First-principles data

compound & symmetry & theory & formation energy from the elements [eV atom⁻¹] \\
\hline
LaMn$_{2}$B$_{2}$ & I4/mmm, #139 & r²SCAN & -0.3 \\
VAgGa & P4/nmm & r²SCAN & -0.1 \\